First-principles data

crystal	space group	case	theory	formation energy from the elements [eV per atom]
tetragonal In2S4Si	I-4, tetragonal	-	DFT (r2SCAN)	-0.6
KLiGeF6	P31c	-	HSEsol	-2.9
W2Be10C7	R3m	-	r²SCAN+rVV10	-0.2
orthorhombic Cs2LiNbO4	Cmc21, orthorhombic	-	r²SCAN+rVV10	-2.5
Cs2MgSiSe4	I-42m	-	r²SCAN+rVV10	-1.2
Ca6Tl5F2	I4/mmm	-	r²SCAN+rVV10	-1.4
tetragonal C2HfNb	P4/mmm, tetragonal	1 + 1 superlattice	DFT (r2SCAN)	-0.9
orthorhombic O5Sb2Si	Cmc21, orthorhombic	-	r²SCAN+D4	-2.0
AgZn2AlTe4	I-42m	-	HSEsol	-0.5
hexagonal Na3Sb3U2	P63/mcm, hexagonal	-	DFT (PBE)	-0.3
KTcTlH9	P3m1	-	DFT (r2SCAN)	-0.1
tetragonal BeO5Zn4	I-4, tetragonal	-	DFT (r2SCAN)	-1.9